Within hybrid DFT (HSE06), BaHfSb$_{2}$O$_{8}$ (space group C2/m) ((001)-plane biaxial strain: -0.75%) is found to have a longest Hf bond length in the first coordination shell of 2.082 Å and an out-of-plane strain normal to (001) of 0.477 %.